SrRhCoSi2 (space group I-4m2), point defect Ge_Si, 1 of 10 replaced | DFT-PBEsol | energy of substitution 0.31 eV
NiPtSbO6 (space group P42nm) | hybrid DFT (HSE06) | calculated band gap 0.66 eV
MgAl2Te4 (space group R-3m) | PET-MAD-S 1.6+D3(BJ) (machine-learned potential) | G_VRH 15.65 GPa | Young's modulus (Voigt–Reuss–Hill average) 39.99 GPa | elastic stiffness constant C11 67.67 GPa | elastic stiffness constant C12 28.17 GPa | elastic stiffness constant C13 12.57 GPa | elastic stiffness constant C33 41.53 GPa
TaIr3 (space group P63/mmc) | DFT (r2SCAN) | elastic constant C11 645 GPa | elastic constant C12 210 GPa | elastic constant C13 187 GPa | elastic constant C33 706 GPa | elastic constant C44 177 GPa